DFT results

Calculations on Li2CdSiSe4 (space group Pmn21) with DFT (PBEsol) (remark: doubtful) yield a hole mass (harmonic mean over directions) of 0.842 m_e.